First-principles data

tetragonal K₂AgPdF₅ [P4/mmm] by r2SCAN+rVV10 -> M_tot per f.u. 0.00 μB